{"compound": "AuScSe₂", "space_group": "R-3m", "method": "r2SCAN+rVV10", "conventional cell volume (hexagonal axes, Z = 3) [Å³]": 307.1}
{"compound": "LiNiCrF₆", "space_group": "R3", "method": "r2SCAN meta-GGA", "conventional cell volume (hexagonal axes, Z = 3) [Å³]": 296.5}
{"compound": "Rb₅O₂F", "space_group": "Cmcm", "method": "r2SCAN meta-GGA", "conventional cell volume [Å³]": 1020, "number of atoms in the cell": 32}
{"compound": "tetragonal SrMoO₄", "method": "r2SCAN+D3(BJ)-ATM", "conventional cell volume [Å³]": 347.4, "number of formula units Z": 4}
{"compound": "Sr₂YGaS₅", "space_group": "Cmc2₁", "method": "r2SCAN meta-GGA", "conventional cell volume [Å³]": 866.5, "number of formula units Z": 4}
{"compound": "Rb₄RaAs₂", "space_group": "P2₁/m", "method": "r2SCAN+rVV10", "conventional cell volume (Z = 2) [Å³]": 563.8}
{"compound": "Rb₂MgCaF₆", "space_group": "Fm-3m", "method": "DFT (PBEsol)", "conventional cell volume (Z = 4) [Å³]": 607.6}
{"compound": "VZn₂", "space_group": "P6/mmm", "method": "r2SCAN meta-GGA", "remark": "not the ground state; doubtful", "conventional cell volume [Å³]": 40.90, "number of formula units Z": 1, "volume per atom [Å³]": 13.63}